Simulation summary

[r2SCAN] Ta2Mn2Fe2Si5 (space group Ibam): calculated band gap = 0.00 eV
[r2SCAN] ErPt5 intermetallic (space group P6/mmm), (20-21) face: specific surface energy = 1.60 J m-2
[r2SCAN] strontium molybdenum nickel phosphide SrMoNiP2 (space group I-4m2): lightness (L*) = 72, color coordinate a* = -4, CIE 1976 b* coordinate = 7, C* value in CIELAB color space = 8
[r2SCAN with HSE06 band edges] CuPt-ordered InGaP2 (space group R3m), interstitial Ga, in the growth that favours it most (remark: further charges may be stable): formation energy with the Fermi level at midgap = 2.98 eV
[r2SCAN] TaRu3 intermetallic (space group R-3m), (0001) face, outermost layer 3 Ru, subsurface Ta: work function Φ = 4.76 eV
[HSE06 + SOC] lanthanum nickel oxide La4NiO8 (space group Cmmm), mobile electrons: thermoelectric power (TEP) at 900 K with doping of 1e+18 per cubic centimetre = -766 μV/K, thermoelectric power (TEP) at 900 K with doping of 1e+19 per cubic centimetre = -568 μV/K, thermoelectric power (TEP) at 900 K with doping of 1e+20 per cubic centimetre = -369 μV/K, thermoelectric power (TEP) at 900 K with doping of 1e+21 per cubic centimetre = -169 μV/K
[r2SCAN] CaScO(BO3) (space group Pnma): √⟨u²⟩ per Cartesian component for Ca at 0 K = 0.046 Å, √⟨u²⟩ per Cartesian component for Sc at 0 K = 0.043 Å, √⟨u²⟩ per Cartesian component for B at 0 K = 0.053 Å, √⟨u²⟩ per Cartesian component for O at 0 K = 0.058 Å
[r2SCAN] molybdenum chromium carbide Mo3CrC3 (space group Pmn21): magnetic moment per atom = 0.00 μ_B/atom
[r2SCAN+rVV10] Si-H glass (33 at.% H, balance Si, ρ = 2.074 g/cm³) (remark: a learned potential made the glass): average H Born effective charge Z* = -0.60 e, average Si Born effective charge Z* = 0.29 e
[r2SCAN] titanium iron phosphide TiFeP (space group P-62m): modulus of rigidity (G) = 120 GPa, modulus of elasticity in tension = 295 GPa, Poisson's ratio ν = 0.23, crystal density = 5.97 g/cm^3, bulk modulus −V(∂P/∂V) = 185 GPa, elastic anisotropy index Aᵁ = 0.21
[r2SCAN with HSE06 band edges] Zn3O(SO4)2 (zinc oxysulphate) (space group P21/m), N(O) defect, 2e site at (0.13, 0.25, 0.01), most favorable growth conditions for the defect: formation energy at the VBM for charge state 0 = 4.04 eV, formation energy at the VBM for charge state -1 = 5.99 eV
[r2SCAN+rVV10] niobium palladium selenide NbPdSe5 (space group Cmcm): reflectance at a wavelength of 450 nm = 39 %, reflectance at a wavelength of 550 nm = 48 %, reflectance at a wavelength of 633 nm = 48 %, reflectance at a wavelength of 650 nm = 49 %
[r2SCAN+rVV10] potassium thallium yttrium telluride KTl8YTe6 (space group I4/m): magnetic moment per atom = 0.00 μ_B/atom
[r2SCAN+rVV10] C4H16Cl2N2O10 (space group P21/c): mean atoms-in-molecules (AIM) charge on C = 0.28 e, mean atoms-in-molecules (AIM) charge on H = 0.34 e, mean atoms-in-molecules (AIM) charge on O = -1.09 e, mean atoms-in-molecules (AIM) charge on N = -1.12 e, mean atoms-in-molecules (AIM) charge on Cl = 3.31 e
[r2SCAN] Pd2CuAg (space group P4/mmm): modulus of rigidity (G) = 48.0 GPa, modulus of elasticity in tension = 131 GPa, Poisson's ratio ν = 0.36, crystal density = 10.9 g/cm^3, bulk modulus −V(∂P/∂V) = 154 GPa, elastic anisotropy index Aᵁ = 1.6
[PBEsol] Co3In2Ge (space group Cmmm): atomic volume = 13.7 Å^3/atom
[r2SCAN+rVV10] YbAuBi intermetallic (space group P63mc): ħω_p (intraband, unscreened) = 1.83 eV, minimum unscreened plasma energy over polarizations = 1.45 eV, lowest plasmon excitation energy = 12.23 eV, solar absorptance αs (opaque) = 52 %, daylight transmittance of a 10 nm film = 20 %, hyperbolic bandwidth = 0.00 eV
[r2SCAN+rVV10] lead gadolinium bromide PbGd2Br2 (space group P-3m1): E_vac − E_CBM (monolayer) = 3.80 eV, geometric thickness of one layer (without vdW radii) = 6.89 Å, lattice strain on going from bulk to free-standing monolayer = -0.3 %, bulk layer spacing d = 9.83 Å, shortest interlayer contact = 3.90 Å
[r2SCAN] MoTiSi6C8 (space group R3m), P = 10 GPa: DOS within ~0.4 eV of EF = 0.133 states/eV per atom
[SCAN] tungsten indium oxide WInO4 (space group P-3m1): calculated lowest direct band-gap energy E_dir = 4.620 eV
[r2SCAN] LiPdRhO4 (space group Imma): atomic volume = 11.1 Å^3/atom
[r2SCAN with HSE06 band edges] Cu2CdSnSe2S2 (space group C2), Mg on Cu's site, in the growth that favours it most: formation energy at the VBM for charge state +1 = -0.04 eV, formation energy at the VBM for charge state 0 = 0.81 eV
[HSE06 + SOC] Bi2WO10Te2 (space group C2/c), mobile electrons: maximum PF/τ at room temperature = 8.6 ×10¹⁰ W/(m K² s), maximum PF/τ at 600 K = 12 ×10¹⁰ W/(m K² s), maximum PF/τ at 900 K = 13 ×10¹⁰ W/(m K² s)
[the study of a defect (r2SCAN, against HSE06's band edges, with one trapped carrier's self-interaction removed)] KNa3Ga4O8 (space group P-4), Zn on Ga's site: dopant E_form (mid-gap Fermi level) = 0.52 eV
[r2SCAN] TaNb6Ru intermetallic (space group I4/mmm): smallest niobium–niobium separation d_min = 2.81 Å, minimum Nb–Ru interatomic distance = 2.81 Å, minimum Ta–Nb interatomic distance = 2.81 Å
[r2SCAN] Mg3Zn9Al2 intermetallic (space group Immm): lightness (L*) = 90, color coordinate a* = -2, CIE 1976 b* coordinate = -2, C* value in CIELAB color space = 3
[PBEsol] Sr2TeCl2 (space group P-3m1): static relative permittivity = 9.0
[r2SCAN] neptunium iridium aluminum silicide NpIrAl4Si2 (space group P4/mmm): Np-site μ_spin magnitude (incl. SOC) = 3.60 Bohr magnetons
[EV93] PtAgCu2 intermetallic (space group P4/mmm), (110) face, 5.9 Å thin film: calculated band gap = 0.00 eV
[r2SCAN] Y2AgTl (space group Fm-3m), (111) surface: work function Φ = 3.14 eV
[r2SCAN+rVV10] La3ScS6 (space group R-3): bulk modulus −V(∂P/∂V) = 60.9 GPa
[r2SCAN+rVV10] barium gold tin sulfide BaAu2SnS4 (space group I222), 300 K: cutoff frequency for 50% of the phonon heat transport in 100 nm grains = 33 cm^-1, cutoff frequency for 90% of the phonon heat transport in 100 nm grains = 81 cm^-1